Calculated properties

Q: What does HSE06 with spin–orbit coupling give for conduction electrons in C16H20FeN14S2 [P-1] (remark: The electrons are so heavy that they may hop rather than move in bands, which the calculation assumes)?
A: The Seebeck coefficient at 900 K (doping 1e+18 per cm³) is -778 μV/K, the Seebeck coefficient at 900 K (doping 1e+19 per cm³) is -580 μV/K, the Seebeck coefficient at 900 K (doping 1e+20 per cm³) is -381 μV/K and the Seebeck coefficient at 900 K (doping 1e+21 per cm³) is -182 μV/K.

Task: estimate the r2SCAN+D3(BJ) result for Sb2OSTe [C2/m].
Answer: energy of formation -0.6 eV per atom

Q: What does DFT-r2SCAN give for YSc2Rh [Pnma]?
A: The electrons per atom (filled shells, Y 4d) is 2.1, the band centre from the Fermi level (filled shells, Y 4d) is -1.62 eV, the electrons per atom (filled shells, Sc 3d) is 1.7, the band centre from the Fermi level (filled shells, Sc 3d) is -1.50 eV, the electrons per atom (filled shells, Rh 4d) is 8.4 and the band centre from the Fermi level (filled shells, Rh 4d) is -2.92 eV.

Task: estimate the r2SCAN+U+rVV10 result for KTlCoI4 [P2_1/m].
Answer: sizes of spin moments (with spin-orbit coupling, Co) 2.57 μB

Q: What does DFT-r2SCAN give for Pt6ZnAl [P4/mmm]?
A: The plasma frequency is 5.65 eV, the rms Fermi velocity is 4.91 ×10⁵ m/s, the resistivity times mean free path is 8.32 ×10⁻¹⁶ Ω m², the lowest plasma frequency is 5.52 eV, the highest plasma frequency is 5.72 eV and the resistivity times mean free path along best axis is 8.05 ×10⁻¹⁶ Ω m².

Task: estimate the r2SCAN+rVV10 result for tetragonal copper indium sulfide (110) covered by tetragonal InGaP2 (100) [zincblende (110)].
Answer: work of separation 1.57 J/m², shortest distance across 2.23 Å and interface dipole -0.33 eV

Task: estimate the r2SCAN+rVV10 with HSE06 band edges result for Se vacancy in HgZnSe2 [Pna21] (site 4a at 0.1 0.14 0.61, in the growth that favours it most) (remark: further charges may be stable).
Answer: formation energy with Fermi level at valence band top (charge +2) 0.52 eV and formation energy with Fermi level at valence band top (charge 0) 1.47 eV

Q: What does rev-vdW-DF2 give for Ir2CdAl [P4/mmm]?
A: The elastic constant C13 is 166.1 GPa, the elastic constant C33 is 214.6 GPa, the elastic constant C44 is 105.9 GPa, the Poisson's ratio (Hill average) is 0.327, the longitudinal speed of sound in a polycrystal is 4.497 km/s and the transverse speed of sound in a polycrystal is 2.282 km/s.

Q: What does DFT-r2SCAN give for a random substitutional alloy of Ag0.233Cu0.767GaO2 [R-3m]?
A: The mixing energy is 10.3 meV/atom, the interaction parameter is 0.230 eV per shared site, the density is 6.55 g/cm³ and the volume above Vegard's law is 0.0 %.

Q: What does r2SCAN+rVV10 give for KVO3 [C2/c]?
A: The net moment is 0.0 μB per atom.

Task: estimate the HSE06 with spin–orbit coupling result for electrons in AgSc(SeO4)2 [C2/m].
Answer: Seebeck coefficient at 300 K (doping 1e+18 per cm³) -412 μV/K, Seebeck coefficient at 300 K (doping 1e+19 per cm³) -221 μV/K, Seebeck coefficient at 300 K (doping 1e+20 per cm³) -78 μV/K and Seebeck coefficient at 300 K (doping 1e+21 per cm³) -42 μV/K

Task: estimate the DFT-r2SCAN result for a (11-20) slab of MgCd3ZnTe5 [R3m] (thickness t = 4.5 Å).
Answer: surface electron affinity 3.1 eV

Q: What does DFT-r2SCAN give for HfNb6Mo2 [C2/m]?
A: The plasma frequency is 5.48 eV, the rms Fermi velocity is 4.33 ×10⁵ m/s, the resistivity times mean free path is 7.72 ×10⁻¹⁶ Ω m², the lowest plasma frequency is 4.67 eV, the highest plasma frequency is 6.73 eV and the resistivity times mean free path along best axis is 5.03 ×10⁻¹⁶ Ω m².

Q: What does DFT-r2SCAN give for NiRhZn4 [C2/m]?
A: The plasma frequency is 6.12 eV, the rms Fermi velocity is 7.57 ×10⁵ m/s, the resistivity times mean free path is 10.4 ×10⁻¹⁶ Ω m², the lowest plasma frequency is 4.42 eV, the highest plasma frequency is 7.07 eV and the resistivity times mean free path along best axis is 8.37 ×10⁻¹⁶ Ω m².

Task: estimate the DFT-r2SCAN result for MnPaSe3 [Cmcm].
Answer: mean Bader charge (Mn) 1.18 e, mean Bader charge (Pa) 2.06 e and mean Bader charge (Se) -1.08 e

Q: What does DFT-r2SCAN give for Sr3Ga2Sn2 [Immm]?
A: The electrons per atom (filled shells, Ga 4s) is 1.2, the band centre from the Fermi level (filled shells, Ga 4s) is -6.83 eV, the electrons per atom (filled shells, Ga 4p) is 2.6, the band centre from the Fermi level (filled shells, Ga 4p) is -2.67 eV, the electrons per atom (filled shells, Sn 5s) is 1.5 and the band centre from the Fermi level (filled shells, Sn 5s) is -7.37 eV.